Calculated properties

r2SCAN run on Li13Sn5 in P-3m1 finished: interband ε2 (3 eV) = 16, interband ε2 (5 eV) = 5.1
r2SCAN run on Li4Rh2TlIn in P-4m2 finished: interband ε2 (3 eV) = 7.1, interband ε2 (5 eV) = 2.7
r2SCAN run on WRu3 in Pmm2 finished: interband ε2 (3 eV) = 31, interband ε2 (5 eV) = 14
r2SCAN run on LaMgAuAl2 in Imm2 finished: interband ε2 (3 eV) = 12, interband ε2 (5 eV) = 7.6
r2SCAN run on Sc4SiN2S in P-6m2 finished: interband ε2 (0.5 eV) = 12, interband ε2 (0.75 eV) = 17, interband ε2 (1 eV) = 20, interband ε2 (1.25 eV) = 34, interband ε2 (1.5 eV) = 16, interband ε2 (2 eV) = 8.7
r2SCAN run on Ti4PSe5 in C2/m finished: interband ε2 (3 eV) = 8.3, interband ε2 (5 eV) = 7.8
r2SCAN run on Ag5Au6 in C2/m finished: interband ε2 (0.5 eV) = 109, interband ε2 (0.75 eV) = 49, interband ε2 (1 eV) = 25, interband ε2 (1.25 eV) = 13, interband ε2 (1.5 eV) = 7.9, interband ε2 (2 eV) = 3.9
r2SCAN+rVV10 run on SrNiBi2 in C2/m finished: interband ε2 (3 eV) = 6.3, interband ε2 (5 eV) = 8.5
r2SCAN run on TaNbWMn in F-43m finished: interband ε2 (3 eV) = 22, interband ε2 (5 eV) = 15
r2SCAN run on Ag8ZnAl4 in C2/m finished: interband ε2 (3 eV) = 8.4, interband ε2 (5 eV) = 3.8
r2SCAN run on YPtCuSi2 in P4/nmm finished: interband ε2 (3 eV) = 11, interband ε2 (5 eV) = 7.9
r2SCAN run on CeEuN2 in R-3m finished: interband ε2 (0.5 eV) = 19, interband ε2 (0.75 eV) = 12, interband ε2 (1 eV) = 8.1, interband ε2 (1.25 eV) = 6.4, interband ε2 (1.5 eV) = 3.7, interband ε2 (2 eV) = 6.4
r2SCAN run on Sc2ZnAl in Fm-3m finished: interband ε2 (0.5 eV) = 24, interband ε2 (0.75 eV) = 5.0, interband ε2 (1 eV) = 8.0, interband ε2 (1.25 eV) = 16, interband ε2 (1.5 eV) = 35, interband ε2 (2 eV) = 25
r2SCAN run on Zr4Co3Ga16 in P4/mmm finished: interband ε2 (3 eV) = 20, interband ε2 (5 eV) = 12
r2SCAN run on Pd4AgS in C2/c finished: interband ε2 (3 eV) = 12, interband ε2 (5 eV) = 6.1
r2SCAN+rVV10 run on ScIn2Se4 in R-3m finished: interband ε2 (0.5 eV) = 7.7, interband ε2 (0.75 eV) = 2.6, interband ε2 (1 eV) = 2.2, interband ε2 (1.25 eV) = 1.1, interband ε2 (1.5 eV) = 1.2, interband ε2 (2 eV) = 1.8
r2SCAN+rVV10 run on LaBi2Cu2O4Se2 in I4/mmm finished: interband ε2 (0.5 eV) = 21, interband ε2 (0.75 eV) = 1.0, interband ε2 (1 eV) = 0.32, interband ε2 (1.25 eV) = 0.45, interband ε2 (1.5 eV) = 0.59, interband ε2 (2 eV) = 2.3
r2SCAN run on ZrTi2 in Cmcm finished: interband ε2 (3 eV) = 15, interband ε2 (5 eV) = 7.9
r2SCAN run on MoRu3 in P63/mmc finished: interband ε2 (0.5 eV) = 123, interband ε2 (0.75 eV) = 51, interband ε2 (1 eV) = 55, interband ε2 (1.25 eV) = 48, interband ε2 (1.5 eV) = 39, interband ε2 (2 eV) = 43
r2SCAN run on Y2RhPd in Pmc21 finished: interband ε2 (3 eV) = 13, interband ε2 (5 eV) = 6.3
r2SCAN run on Sc2PdAl3 in R-3m finished: interband ε2 (3 eV) = 8.6, interband ε2 (5 eV) = 13
r2SCAN+rVV10 run on NbTe4 in P4/mcc finished: interband ε2 (0.5 eV) = 25, interband ε2 (0.75 eV) = 5.4, interband ε2 (1 eV) = 8.0, interband ε2 (1.25 eV) = 16, interband ε2 (1.5 eV) = 14, interband ε2 (2 eV) = 15
r2SCAN run on Pt2TaGa in P4/mmm finished: interband ε2 (0.5 eV) = 48, interband ε2 (0.75 eV) = 40, interband ε2 (1 eV) = 36, interband ε2 (1.25 eV) = 29, interband ε2 (1.5 eV) = 22, interband ε2 (2 eV) = 16
r2SCAN run on TaNb5Mo4 in P4/mmm finished: interband ε2 (0.5 eV) = 96, interband ε2 (0.75 eV) = 45, interband ε2 (1 eV) = 27, interband ε2 (1.25 eV) = 25, interband ε2 (1.5 eV) = 25, interband ε2 (2 eV) = 22